Simulation summary

| Compound | Symmetry | Method | Remark | Result |
|---|---|---|---|---|
| Sn$_{2}$BeMgP$_{4}$ | I$\bar{4}$ | r2SCAN meta-GGA | no self-trapped carrier was found | self-trapped hole (STH) binding energy 0.00 eV |
| SnSO$_{4}$ | Pnma | r2SCAN+rVV10 | - | self-trapped hole (STH) binding energy 0.78 eV; self-trapped hole (STH) level above E$_{v}$ 2.46 eV |
| B$_{6}$O$_{3}$N$_{4}$ | P$\bar{6}$2m | r2SCAN+rVV10 | no self-trapped carrier was found | self-trapped hole (STH) binding energy 0.00 eV |
| SiO$_{2}$ | R$\bar{3}$m | r2SCAN+rVV10 | - | self-trapped hole (STH) binding energy 0.42 eV; self-trapped hole (STH) level above E$_{v}$ 1.72 eV |